1. MoO3 (#197), Cu interstitial: SCAN (remark: in a cell of 16 atoms) ΔV_rel(Cu_i) -7.8 Å³